Task: estimate the r²SCAN+rVV10 with HSE06 band edges result for I-42d AgInS2(101) on I-42d CuInSe2(101).
Answer: valence band discontinuity ΔEv (positive if higher in AgInS2) -0.624 eV and conduction band discontinuity ΔEc (positive if higher in AgInS2) 0.0879 eV

Q: What does r2SCAN give for Ti6ZnC (R-3, #148)?
A: The net magnetization is 0.2 μB per atom.

Q: What does r2SCAN give for BaMgAl2Sn (Imm2, #44)?
A: The resistivity × MFP, worst axis is 58.9 ×10⁻¹⁶ Ω m².

Q: What does HSE06 give for RbGeIO6 (P312, #149)?
A: The computed Eg is 4.6 eV.

Q: What does r²SCAN+U give for YbCu2Mo3O12 (P2_1/m, #11)?
A: The computed band gap with SOC is 0.00 eV.

Q: What does r²SCAN+rVV10 give for Rb3Sc2UTe6 (C2/m, #12)?
A: The V/N is 35 Å³ per atom.

Task: estimate the PET-MAD-S 1.6 (machine-learned potential) result for RbKPo (I-4m2, #119).
Answer: V/N 52 Å³ per atom

Q: What does r2SCAN give for K4AmO4 (C2/m, #12)?
A: The magnetic moment at the Am site is 4.64 Bohr magnetons.

Q: What does PET-OMAD-S (machine-learned potential) give for In2Te (Cmcm, #63) (-2% biaxial strain in the (100) plane) (remark: without LO-TO splitting)?
A: The maximum zone-center phonon frequency (no LO-TO splitting) is 128 cm^-1.

Task: estimate the r²SCAN+rVV10 result for BaLa2S4 (Cmcm, #63).
Answer: magnitude of the La quadrupole coupling constant 35.7 MHz and highest ν_NQR(La) 7.38 MHz

Task: estimate the r2SCAN result for Ti2Ge (P-62m, #189).
Answer: ΔHf -0.7 eV atom⁻¹

Q: What does r2SCAN give for MnFePt4Ga2 (P4/mmm)?
A: The ρ is 14.8 g cm⁻³.